First-principles data

According to r²SCAN with HSE06 band edges, the O vacancy (VO) in tetragonal calcium tungstate (remark: further charges may be stable) has a zero phonon line (electron capture at charge +2) of 3.27 eV, a relaxation energy (electron capture at charge +2) of 1.64 eV, a mean phonon energy (electron capture at charge +2) of 44 meV, a lower bound on the Huang Rhys factor (electron capture at charge +2) of 37.4, a classical barrier to nonradiative capture (electron capture at charge +2) of 0.41 eV and an emission peak if radiative (electron capture at charge +2) of 1.63 eV.